DFT results

At the r²SCAN level, BaBiIO6 (P312) shows a main component Vzz of the EFG tensor at Ba of -5.02 ×10²¹ V/m², a (Vxx − Vyy)/Vzz at the Ba site of 0.00, an abs(CQ) for Ba of 28.6 MHz, a highest Ba NQR frequency of 14.3 MHz, a main component Vzz of the EFG tensor at Bi of 14.7 ×10²¹ V/m² and a (Vxx − Vyy)/Vzz at the Bi site of 0.00. At the r²SCAN level, PtRuVW (No. 47) shows a main component Vzz of the EFG tensor at V of 2.45 ×10²¹ V/m², a (Vxx − Vyy)/Vzz at the V site of 0.52, an abs(CQ) for V of 3.08 MHz, a highest V NQR frequency of 0.641 MHz and a main component Vzz of the EFG tensor at W of -1.55 ×10²¹ V/m². According to r²SCAN+rVV10, InSn2GeTe4 (P2/m) has a main component Vzz of the EFG tensor at In of 0.68 ×10²¹ V/m², a (Vxx − Vyy)/Vzz at the In site of 0.73, an abs(CQ) for In of 12.7 MHz, a highest In NQR frequency of 2.01 MHz, a main component Vzz of the EFG tensor at Ge of 0.29 ×10²¹ V/m² and a (Vxx − Vyy)/Vzz at the Ge site of 0.77. At the r²SCAN+rVV10 level, As3La8SSe4 (No. 166) shows a main component Vzz of the EFG tensor at As of -0.89 ×10²¹ V/m², a (Vxx − Vyy)/Vzz at the As site of 0.83, an abs(CQ) for As of 6.68 MHz, a highest As NQR frequency of 3.70 MHz, a main component Vzz of the EFG tensor at S of 0.53 ×10²¹ V/m² and a (Vxx − Vyy)/Vzz at the S site of 0.00. According to r²SCAN, Pd2Si2Sr (No. 129) has a main component Vzz of the EFG tensor at Sr of 1.40 ×10²¹ V/m², a (Vxx − Vyy)/Vzz at the Sr site of 0.00, an abs(CQ) for Sr of 10.3 MHz and a highest Sr NQR frequency of 1.72 MHz. According to r²SCAN, As2Cr3Fe3Si (No. 189) has a main component Vzz of the EFG tensor at Cr of -2.77 ×10²¹ V/m², a (Vxx − Vyy)/Vzz at the Cr site of 0.61, an abs(CQ) for Cr of 10.0 MHz, a highest Cr NQR frequency of 5.31 MHz, a main component Vzz of the EFG tensor at Fe of -3.36 ×10²¹ V/m² and a (Vxx − Vyy)/Vzz at the Fe site of 0.08. At the r²SCAN level, CuGe4La2Pt (No. 38) shows a main component Vzz of the EFG tensor at Cu of -0.77 ×10²¹ V/m², a (Vxx − Vyy)/Vzz at the Cu site of 0.92, an abs(CQ) for Cu of 4.08 MHz and a highest Cu NQR frequency of 2.31 MHz. According to r²SCAN, MgRuZn6 (C2/m) has a main component Vzz of the EFG tensor at Mg of -2.76 ×10²¹ V/m², a (Vxx − Vyy)/Vzz at the Mg site of 0.17, an abs(CQ) for Mg of 13.3 MHz, a highest Mg NQR frequency of 3.96 MHz, a main component Vzz of the EFG tensor at Ru of -3.16 ×10²¹ V/m² and a (Vxx − Vyy)/Vzz at the Ru site of 0.26. At the r²SCAN level, Ca2AgGe2 (P4/mbm) shows a main component Vzz of the EFG tensor at Ge of -13.2 ×10²¹ V/m², a (Vxx − Vyy)/Vzz at the Ge site of 0.13, an abs(CQ) for Ge of 62.6 MHz and a highest Ge NQR frequency of 10.4 MHz. At the r²SCAN+rVV10 level, Ba2NpScSe6 (No. 14) shows a main component Vzz of the EFG tensor at Ba of -3.49 ×10²¹ V/m², a (Vxx − Vyy)/Vzz at the Ba site of 0.77, an abs(CQ) for Ba of 19.9 MHz, a highest Ba NQR frequency of 10.9 MHz, a main component Vzz of the EFG tensor at Sc of 0.58 ×10²¹ V/m² and a (Vxx − Vyy)/Vzz at the Sc site of 0.65. At the r²SCAN+rVV10 level, Bi3ScSe6 (No. 11) shows a main component Vzz of the EFG tensor at Sc of -0.57 ×10²¹ V/m², a (Vxx − Vyy)/Vzz at the Sc site of 0.91, an abs(CQ) for Sc of 3.02 MHz and a highest Sc NQR frequency of 0.588 MHz. At the r²SCAN level, B2CuNi2 (No. 127) shows a main component Vzz of the EFG tensor at Ni of -4.08 ×10²¹ V/m², a (Vxx − Vyy)/Vzz at the Ni site of 0.29, an abs(CQ) for Ni of 16.0 MHz, a highest Ni NQR frequency of 8.11 MHz, a main component Vzz of the EFG tensor at Cu of -0.88 ×10²¹ V/m² and a (Vxx − Vyy)/Vzz at the Cu site of 0.00.